DFT results

Crystal & Space group & Functional & Unit cell volume (hexagonal axes) [Å³] & Number of atoms in the cell & Volume per atom [Å³] \\
\hline
VMoC$_2$ & R-3m & SevenNet-l3i5 (machine-learned potential) & 117.5 & 12 & 9.791 \\